crystal	symmetry	theory	formation energy [eV per atom]
monoclinic MgAsSe₂Br	C2/m	PET-OMat-S (machine-learned potential)	-0.8